First-principles data

Q: What does r2SCAN+U+rVV10 give for Ti3Ge7WTcF32 (Cm) (remark: the magnetic order is undecided)?
A: The max. atomic moment is 3.54 μ_B, the saturation magnetisation μ_0M_s is 0.05 T and the lowest energy among non-FM spin configurations, referenced to FM is -2 meV per magnetic atom.